Within r2SCAN, of the electrons alone, at long wavelengths, Sr4Nb2O9 [P-3c1, trigonal] is found to have an optical anisotropy Δn of 0.037 and a n of 1.928.
Within r2SCAN, of the electrons alone, at long wavelengths, ordered Ba1.5Sr0.5LuBiO6 [P-4m2, tetragonal] is found to have an optical anisotropy Δn of 0.000 and a n of 2.118.
Gd2Mo4O15 [P-1, triclinic] was studied in HSE06, on the structure from r2SCAN+U, of the electrons alone, at long wavelengths, where its optical anisotropy Δn equals 0.081 and its n equals 1.908.
Ca3LaSb3 [P213] was studied in HSEsol, of the electrons alone, at long wavelengths, where its optical anisotropy Δn equals 0.000 and its n equals 3.437.